- Zr-terminated orthorhombic perovskite-type SrZrO3(101) covered by Au(001): r2SCAN+rVV10 (remark: this method failed a lab check: a work of adhesion's change between two substrates) work of separation 1.19 J/m^2, adhesion energy Wad (capped at twice the metal's surface energy) 1.19 J/m^2, θc 98 degrees